First-principles data

When SrAl2S4 [I422] is calculated with AFQMC, the cohesive energy is 4.706 eV/atom. We ran r2SCAN+U on LiMnVO4 [Cmcm] (at 300 K) and found that its lattice thermal conductivity within one 100 nm grain (a) is 4.6 W/(m K), its lattice thermal conductivity within one 100 nm grain (b) is 3.9 W/(m K) and its lattice thermal conductivity within one 100 nm grain (c) is 5.2 W/(m K). When MnS [I-4m2] is calculated with SCAN, the net moment is 0.00 μB per atom. We ran r²SCAN on AlSnO3 [P-31m, #162] and found that its lowest optical phonon at the zone centre (negative if imaginary) is 144.2 cm⁻¹, its mean lattice thermal conductivity at 300 K is 22.32 W/(m K), its lattice thermal conductivity across the c axis at 300 K is 25.26 W/(m K), its lattice thermal conductivity along the c axis at 300 K is 16.44 W/(m K) and its mean lattice thermal conductivity at 300 K with a single isotope of each element is 22.81 W/(m K). We ran r²SCAN on Ir2SnSb [Pmc21, #26] and found that its resistivity times mean free path along worst axis is 37.2 ×10⁻¹⁶ Ω m². When YOBr on WTeS is calculated with HSE06 with r2SCAN's spin-orbit shift, the calculated lower sheet's gap is 1.65 eV and the calculated upper sheet's gap is 5.89 eV. We ran r²SCAN on gamma-Zn3(PO4)2 [P21/c] and found that its highest mode slope is 5.5 cm-1/GPa, its highest mode Gruneisen parameter is 0.36, its least Gruneisen parameter of modes from 50 cm-1 is -0.9 and its bulk modulus is 74 GPa. When La2Mg3Pd2Al [Cm, #8] is calculated with r²SCAN, the reflectance (450 nm) is 58 %, the reflectance (550 nm) is 62 %, the reflectance (633 nm) is 61 % and the reflectance (650 nm) is 61 %.